Compound  Symmetry  Functional  Energy of mixing from NaBr and KBr in the Fm-3m structure [meV/atom]
ordered K0.75Na0.25Br  Pm-3m  PET-OMAD-S (machine-learned potential)  23.16